Experimentally, NH4SCN (P21/c) has a refractive index of 1.692 (at 589 nm, greatest principal value, 298 K). When NH4SCN [#14] is calculated with r2SCAN+rVV10 shifted to the HSE06 gap, the 589 nm refractive index along an indicatrix axis inclined at 24° to a is 1.59, the refractive index (589 nm, 17° from c) is 1.89 and the refractive index at 589 nm for light polarized along b is 1.90.
We ran HSE06 on delta-potassium hexafluoroaluminate and found that its theoretical Eg (direct) is 8.555 eV.
We ran BLYP on TaMnIrAl [#216] (+1.5% uniaxial strain along [111]) and found that its strain energy per atom is 2.725 meV atom⁻¹ and its uniaxial normal stress (compression negative) is 3.784 GPa.
We ran r2SCAN+rVV10 on orthorhombic Ag3Sn (100) on a hexagonal AlN (0001)B substrate, coincidence cell 3 and found that its minimum distance across the interface d_min is 2.20 angstrom and its interfacial dipole is -0.773 eV.